First-principles data

When W<sub>2</sub>RhIr<sub>5</sub> (Amm2, #38) is calculated with DFT (r2SCAN) (remark: metallic, and in good metals electrons carry most of the heat), the Pugh ratio (K/G) is 1.86, the compressional wave velocity is 5.55 km s⁻¹, the transverse wave speed c<sub>T</sub> is 3.10 km s⁻¹, the Debye velocity is 3.45 km s⁻¹, the Debye temperature is 423 K and the minimum lattice thermal conductivity is 1.1 W/m-K.

We ran DFT (r2SCAN) on FeNiZn2 (P4/mmm) and found that its imaginary part of the interband dielectric function at 3 eV is 11 and its imaginary part of the interband dielectric function at 5 eV is 9.2.

When the InAlAs (In content 18.75%)–GaAsP (P content 43.75%) heterointerface, coherently strained to (001)-oriented GaAs is calculated with HSE06 + spin-orbit coupling, the CBM of GaAs<sub>0.5625</sub>P<sub>0.4375</sub> relative to In<sub>0.1875</sub>Al<sub>0.8125</sub>As is 0.096 eV, the VBM of In<sub>0.1875</sub>Al<sub>0.8125</sub>As relative to GaAs<sub>0.5625</sub>P<sub>0.4375</sub> is -0.272 eV, the computed band gap E<sub>g</sub> of In<sub>0.1875</sub>Al<sub>0.8125</sub>As is 1.848 eV and the computed band gap E<sub>g</sub> of GaAs<sub>0.5625</sub>P<sub>0.4375</sub> is 1.672 eV.

We ran r2SCAN with HSE06 band edges on interstitial Li in LiMg2RuH7 (P63/mmc) and found that its emission FWHM at 300 K for hole capture in charge state 0 is 0.52 eV.

We ran HSE06 + spin-orbit coupling on electrons in Ba2Ge5N8 (Pmn21) and found that its maximum PF/τ at 900 K with a Seebeck coefficient of at least 100 μV/K in magnitude is 11 ×10¹⁰ W/(m K² s).

When the 189Os Mössbauer spectrum of CsLiOs2O8 (C2/m) is calculated with DFT (r2SCAN), the Os isomer shift relative to a ¹⁸⁹Ir source is -2.73 mm/s.

We ran r2SCAN+U on YU<sub>2</sub>O<sub>6</sub> (Imm2, #44) and found that its distance between the nearest uranium and oxygen atoms is 2.21 angstrom and its distance between the nearest yttrium and oxygen atoms is 2.32 angstrom.

We ran r2SCAN+rVV10 on PtAu2In2Bi2 (C2/m) and found that its real part ε<sub>1</sub> of the complex permittivity for 633 nm light is -12 and its imaginary relative permittivity (2nk) at 633 nm is 29.